DFT results

| Formula | Space group | Case | Theory | Result | experiment |
|---|---|---|---|---|---|
| Os2AlSi | Fm-3m | - | PBEsol, harmonic | PBEsol first phonon gap edge ratio (upper/lower, 1 if gapless) 1.45; phonon zero-point energy (ZPE) with the PBEsol functional 42.6 meV/atom; vibrational contribution to the entropy at T = 298 K from DFT-PBEsol 109.2 J/(mol K) | - |
| CaPtSn | Pnma | element: Sn | PBEsol, harmonic | PBEsol first phonon gap edge ratio (upper/lower, 1 if gapless) 1; phonon zero-point energy (ZPE) with the PBEsol functional 23.8 meV/atom; vibrational contribution to the entropy at T = 298 K from DFT-PBEsol 119.7 J/(mol K); Sn-projected mean phonon frequency from PBEsol 130 cm⁻¹; average force constant of the Sn atoms from DFT-PBEsol 134 N/m; 1D u_rms (Sn, 0 K, PBEsol) 0.0367 Å | - |
| Sr6GaGe | P-6 | - | PBEsol, harmonic | PBEsol first phonon gap edge ratio (upper/lower, 1 if gapless) 1; phonon zero-point energy (ZPE) with the PBEsol functional 16.4 meV/atom; vibrational contribution to the entropy at T = 298 K from DFT-PBEsol 387.2 J/(mol K) | - |
| RbNbBr3Cl3 | R3 | element: Rb | PBEsol, harmonic | PBEsol first phonon gap edge ratio (upper/lower, 1 if gapless) 1.48; phonon zero-point energy (ZPE) with the PBEsol functional 23.1 meV/atom; vibrational contribution to the entropy at T = 298 K from DFT-PBEsol 376.0 J/(mol K); isochoric heat capacity at T = 298 K from harmonic lattice dynamics (DFT-PBEsol) 190.4 J/(mol K); Rb-projected mean phonon frequency from PBEsol 40 cm⁻¹ | - |
| shandite-type Ni3Tl2S2 | - | element: Ni | PBEsol, harmonic | PBEsol first phonon gap edge ratio (upper/lower, 1 if gapless) 1.32; phonon zero-point energy (ZPE) with the PBEsol functional 32.9 meV/atom; vibrational contribution to the entropy at T = 298 K from DFT-PBEsol 249.9 J/(mol K); isochoric heat capacity at T = 298 K from harmonic lattice dynamics (DFT-PBEsol) 161.0 J/(mol K); Ni-projected mean phonon frequency from PBEsol 171 cm⁻¹; 1D u_rms (Ni, 298 K, PBEsol) 0.099 Å | - |
| K4BaBi2 | R3m | element: Ba | PBEsol, harmonic | PBEsol first phonon gap edge ratio (upper/lower, 1 if gapless) 1; phonon zero-point energy (ZPE) with the PBEsol functional 14.2 meV/atom; vibrational contribution to the entropy at T = 298 K from DFT-PBEsol 373.1 J/(mol K); isochoric heat capacity at T = 298 K from harmonic lattice dynamics (DFT-PBEsol) 172.2 J/(mol K); Ba-projected mean phonon frequency from PBEsol 63 cm⁻¹; 1D u_rms (Ba, 298 K, PBEsol) 0.159 Å | - |
| ThAu2Si2 | I4/mmm | element: Au | PBEsol, harmonic | PBEsol first phonon gap edge ratio (upper/lower, 1 if gapless) 1.65; phonon zero-point energy (ZPE) with the PBEsol functional 29.8 meV/atom; vibrational contribution to the entropy at T = 298 K from DFT-PBEsol 196.0 J/(mol K); Au-projected mean phonon frequency from PBEsol 76 cm⁻¹; average force constant of the Au atoms from DFT-PBEsol 90 N/m; 1D u_rms (Au, 0 K, PBEsol) 0.0368 Å | - |
| SrHfO3 | Pnma | element: Sr | PBEsol, harmonic | PBEsol first phonon gap edge ratio (upper/lower, 1 if gapless) 1.14; phonon zero-point energy (ZPE) with the PBEsol functional 54.5 meV/atom; vibrational contribution to the entropy at T = 298 K from DFT-PBEsol 121.5 J/(mol K); Sr-projected mean phonon frequency from PBEsol 130 cm⁻¹; average force constant of the Sr atoms from DFT-PBEsol 105 N/m; 1D u_rms (Sr, 0 K, PBEsol) 0.0414 Å | standard entropy 113 J/(mol K) (298 K) |
| UAsS | P4/nmm | - | PBEsol, harmonic | PBEsol first phonon gap edge ratio (upper/lower, 1 if gapless) 1.28; phonon zero-point energy (ZPE) with the PBEsol functional 33.2 meV/atom; vibrational contribution to the entropy at T = 298 K from DFT-PBEsol 97.2 J/(mol K); isochoric heat capacity at T = 298 K from harmonic lattice dynamics (DFT-PBEsol) 69.6 J/(mol K) | standard entropy 114.5 J/(mol K) (298.15 K, calorimetry), heat capacity 80.9 J/(mol K) (298 K) |
| Li4BaAl | R-3m | element: Ba | PBEsol, harmonic | PBEsol first phonon gap edge ratio (upper/lower, 1 if gapless) 1; phonon zero-point energy (ZPE) with the PBEsol functional 40.9 meV/atom; vibrational contribution to the entropy at T = 298 K from DFT-PBEsol 181.8 J/(mol K); Ba-projected mean phonon frequency from PBEsol 48 cm⁻¹; average force constant of the Ba atoms from DFT-PBEsol 22 N/m; 1D u_rms (Ba, 0 K, PBEsol) 0.0537 Å | - |
| LiBeBr3 | C2/m | - | PBEsol, harmonic | PBEsol first phonon gap edge ratio (upper/lower, 1 if gapless) 1.15; phonon zero-point energy (ZPE) with the PBEsol functional 36.4 meV/atom; vibrational contribution to the entropy at T = 298 K from DFT-PBEsol 177.5 J/(mol K) | - |
| KNbWO6 | Pmn21 | - | PBEsol, harmonic | PBEsol first phonon gap edge ratio (upper/lower, 1 if gapless) 1.21; phonon zero-point energy (ZPE) with the PBEsol functional 65.5 meV/atom; vibrational contribution to the entropy at T = 298 K from DFT-PBEsol 180.9 J/(mol K); isochoric heat capacity at T = 298 K from harmonic lattice dynamics (DFT-PBEsol) 173.7 J/(mol K) | - |